Computed values

Calculations on O vacancy in KNaLaNbO5 (space group P4/nmm) (site 8j at 0.02 0.02 0.68, in the growth that favours it most) with r²SCAN with HSE06 band edges (remark: further charges may be stable) yield an E_form (E_F at midgap) of -1.12 eV.
Calculations on antisite antimony on the rhodium sublattice in RhSbS3 (space group Pnma, orthorhombic) (under the most favorable growth conditions for the defect) with r²SCAN with HSE06 band edges yield an E_form (E_F at midgap) of 0.62 eV.
Calculations on the hydrogen interstitial in Ag2VO2(AsO4) (space group P-1, triclinic) (under the most favorable growth conditions for the defect) with r²SCAN with HSE06 band edges yield an E_form (E_F at midgap) of 0.45 eV.
With r²SCAN with HSE06 band edges, we obtain for the copper interstitial in β-SrCN2 (under the most favorable growth conditions for the defect) (remark: further charges may be stable) an E_form (E_F at midgap) of 2.33 eV.